Computed values

| Formula | Space group | Case | Theory | Result |
|---|---|---|---|---|
| monoclinic Sn<sub>2</sub>RuSe<sub>6</sub> | C2/m | - | r²SCAN+rVV10 | crystallographic density D<sub>x</sub> 6.45 g/cc; ΔE vs. competing phases 43 meV per atom; energy of cohesion 3.75 eV per atom |
| tetragonal ScInBiO<sub>2</sub> | I4mm | - | r2SCAN meta-GGA | crystallographic density D<sub>x</sub> 7.267 g/cc; avg. NN distance r<sub>NN</sub> 2.345 Å; mean interatomic distance between scandium and its 4 nearest neighbouring atoms 2.052 Å; mean interatomic distance between indium and its 4 nearest neighbouring atoms 2.220 Å |
| cubic MoZn<sub>7</sub> | Fm-3m | - | HSE06 + spin-orbit coupling | intrinsic Seebeck coefficient at 300 K 2 μV K⁻¹; intrinsic Seebeck coefficient at 600 K 3 μV K⁻¹; intrinsic Seebeck coefficient at 900 K 4 μV K⁻¹ |
| orthorhombic CsBiHgTe<sub>3</sub> | Cmcm | - | r²SCAN+rVV10 | minimum Hg–Te interatomic distance 2.81 Å; minimum Bi–Te interatomic distance 3.14 Å; minimum Cs–Te interatomic distance 3.84 Å |
| tetragonal YGa<sub>6</sub>Al | P4/mmm | - | DFT (PBEsol) | near-Fermi-level density of states (DOS, window half-width ≈ 0.4 eV) 0.384 states/eV per atom |
| hexagonal Ga2 Ni3 Tm1 | P6/mmm | - | r2SCAN meta-GGA | shear modulus 71 GPa; Young's modulus 182 GPa |
| orthorhombic Ba<sub>2</sub>Ru<sub>4</sub>Ge<sub>3</sub>As | Amm2 | - | r2SCAN meta-GGA | shear modulus 48.5 GPa; Young's modulus 118 GPa; Poisson's ratio 0.21; crystallographic density D<sub>x</sub> 7.61 g/cc; hydrostatic bulk modulus 60.6 GPa; A^U 0.98 |
| tetragonal WMnIr<sub>2</sub> | P4/mmm | - | r2SCAN meta-GGA | W 5d contribution to N(E<sub>F</sub>) in states per eV per W atom 0.51; Mn 3d contribution to N(E<sub>F</sub>) in states per eV per Mn atom 0.61; Ir 5d contribution to N(E<sub>F</sub>) in states per eV per Ir atom 0.49 |
| rhombohedral LaPd<sub>2</sub>Ga | R-3m | - | PET-OMat-S (machine-learned potential) | single-crystal elastic constant C44 20.76 GPa; Hill-averaged Poisson ratio 0.350; polycrystalline P-wave velocity 3.783 km s⁻¹; transverse acoustic velocity v<sub>T</sub> in polycrystalline form 1.819 km s⁻¹; elastic-constant Debye temperature T<sub>D</sub> 220.7 K |
| orthorhombic Ag<sub>2</sub>CdGeS<sub>2</sub>Te<sub>2</sub> | Fmm2 | - | DFT-LDA | near-Fermi-level density of states (DOS, window half-width ≈ 0.2 eV) 0.076 states/eV per atom |
| rhombohedral Zr<sub>3</sub>Cr<sub>2</sub>Mn<sub>7</sub> | R-3m | - | r2SCAN meta-GGA | resistivity–mean free path product along the worst axis 22.4 ×10⁻¹⁶ Ω m²; spin polarization of the current 1 % |
| MAB phase Mn<sub>2</sub>AlB<sub>2</sub> | Cmmm | j: 1.0, double counting: fixed, kelvin: 600 | PBEsol+DMFT at 600 K with J = 1 eV and a fixed double counting | share of the density of states projected onto magnetic ions at the poorer gap edge in dynamical mean-field theory (0 if there is no gap or a wide band sets it) 0.00 % |
| Sc2FeIrGa4 | Amm2 | - | r2SCAN meta-GGA | principal component of the electric field gradient at the iron site 5.87 ×10²¹ V/m²; asymmetry parameter of the electric field gradient at Fe 0.36 |
| orthorhombic Gd<sub>2</sub>Co<sub>2</sub>Al | Immm | - | r2SCAN meta-GGA | density of electronic states at ε<sub>F</sub> 0.76 per eV per atom |
| triclinic MgCdZnTe<sub>3</sub> | P1 | - | DFT (PBEsol) | lowest zone-center optical phonon frequency (negative if imaginary) 33.23 cm⁻¹; relative permittivity ε<sub>r</sub> (electronic contribution, averaged over directions) 7.623; static refractive index n(0) averaged over directions 2.761 |
| CsBa3V7RuAs8 | C2 | double counting: fixed, bands: pbesol, kelvin: 600 | PBEsol+DMFT at 600 K with a fixed double counting | share of the density of states projected onto magnetic ions at the poorer gap edge in dynamical mean-field theory (0 if there is no gap or a wide band sets it) 0.00 % |
| TlF | Pbcm | (201) surface, ending in Tl over F, Tl and F, from the bulk band edges | r²SCAN+rVV10 | surface IP 5.93 eV |
| rhombohedral Tl<sub>6</sub>MoO<sub>12</sub> | R-3 | - | r2SCAN meta-GGA | energy above the ground-state hull 11 meV per atom; energy of cohesion 3.79 eV per atom; crystallographic density D<sub>x</sub> 9.73 g/cc; SOC-corrected formation energy -1.014 eV per atom |
| orthorhombic Sc<sub>3</sub>HfPt<sub>2</sub> | Pmc2<sub>1</sub> | - | r2SCAN meta-GGA | principal component of the electric field gradient at the hafnium site -9.18 ×10²¹ V/m²; size of the Hf NMR quadrupolar coupling C<sub>Q</sub> 748 MHz; highest pure quadrupole resonance frequency of hafnium 155 MHz |
| orthorhombic Y<sub>2</sub>RhAgGa<sub>4</sub> | Amm2 | - | r2SCAN meta-GGA | hyperbolic bandwidth 0.00 eV; average imaginary part of the interband relative permittivity (800–2500 nm) 30 |
| CsRb3Se2 | Pmc21 | - | r²SCAN+rVV10 | rms displacement u<sub>rms</sub> of Cs along [100] at T = 298 K 0.177 Å; rms displacement of Cs along the b axis at 298 K 0.187 Å; Cs c-axis RMS displacement at 298 K 0.174 Å; rms displacement u<sub>rms</sub> of Rb along [100] at T = 298 K 0.182 Å; rms displacement of Rb along the b axis at 298 K 0.172 Å; Rb c-axis RMS displacement at 298 K 0.196 Å |
| monoclinic Zr<sub>4</sub>Rh<sub>5</sub>Ir | C2/m | - | r2SCAN meta-GGA | elastic tensor component C<sub>44</sub> 68.2 GPa; elastic tensor component C<sub>55</sub> 68.6 GPa; elastic tensor component C<sub>66</sub> 72.4 GPa; elastic tensor component C<sub>15</sub> 13.8 GPa; elastic tensor component C<sub>25</sub> 13.4 GPa; elastic tensor component C<sub>35</sub> -14.1 GPa |
| CdBeS2 | Pna21 | - | HSE06+D3 | formation energy -0.95 eV per atom |
| TlAcCl4 | Pnma | - | r²SCAN+rVV10 | energy above the ground-state hull 0.0 meV per atom; energy of cohesion 4.31 eV per atom; crystallographic density D<sub>x</sub> 5.62 g/cc; SOC-corrected formation energy -2.366 eV per atom |